Within r2SCAN, triclinic CuIrMg2O6 [P1] is found to have a ΔE_hull of 46 meV/atom, a cohesive energy of 4.76 eV/atom, a ρ_calc of 6.47 g/cm^3 and a formation energy per atom including spin-orbit coupling of -1.618 eV/atom.
Within r2SCAN, monoclinic Au5Ba8 [C2/m] is found to have a plasma frequency of 2.17 eV, a √⟨v_F²⟩ of 3.17 ×10⁵ m/s, a product of resistivity and mean free path of 34.9 ×10⁻¹⁶ Ω m², a lowest Drude plasma frequency of 2.06 eV, a maximum plasma energy ħω_p of 2.34 eV and a product of bulk resistivity and mean free path (ρ_0λ) along the optimal axis of 31.0 ×10⁻¹⁶ Ω m².
Zr3Co8Cu [R3m] was studied in r2SCAN, where its electron occupation of the 4d subshell per zirconium atom equals 3.2, its occupied Zr 4d band center relative to the Fermi level equals -2.69 eV, its electron occupation of the 3d subshell per cobalt atom equals 7.8, its occupied Co 3d band center relative to the Fermi level equals -2.58 eV, its electron occupation of the 3d subshell per copper atom equals 9.7 and its occupied Cu 3d band center relative to the Fermi level equals -2.97 eV.
Within HSE06+SOC, orthorhombic CdCsLuTe3 [Cmcm] is found to have an intrinsic S at T = 900 K (DOS scattering model) of 96 μV/K.
Within r²SCAN+U, CaCrSi2O6 [C2/c] is found to have a Néel transition temperature of 23 K, a T_MF of 95 K, a Θ_CW of -92 K, an energy span of the magnon dispersion of 12 meV, a max. magnon speed of 4.7 km s⁻¹ and a lowest spin-wave speed c_min of 1.5 km s⁻¹.
Within r2SCAN, Sr2Au4Ga3Bi [P-4m2] is found to have an imaginary part of the interband dielectric function at 3 eV of 9.6 and an imaginary part of the interband dielectric function at 5 eV of 6.0.
Within r2SCAN, orthorhombic ordered Sr0.5Ca0.5Ga2 [Imm2] is found to have a plasma frequency of 2.81 eV, a √⟨v_F²⟩ of 6.34 ×10⁵ m/s, a product of resistivity and mean free path of 42.2 ×10⁻¹⁶ Ω m², a lowest Drude plasma frequency of 2.42 eV, a maximum plasma energy ħω_p of 3.44 eV and a product of bulk resistivity and mean free path (ρ_0λ) along the optimal axis of 29.2 ×10⁻¹⁶ Ω m².
Within r²SCAN+rVV10, Sn0.47Zn0.4In0.13O1.535 glass (remark: a learned potential made the glass) is found to have an average In Born effective charge Z* of 3.31 e, an average O Born effective charge Z* of -2.07 e, an average Sn Born effective charge Z* of 4.00 e and an average Zn Born effective charge Z* of 2.17 e.